{"formula": "rhombohedral Al2In3As5", "sg": "R3m, No. 160", "case": "at 2 GPa", "xc": "hybrid DFT (HSE06)", "minimum optical phonon frequency ω_min at the Γ point (imaginary modes negative) [cm⁻¹]": 35.31}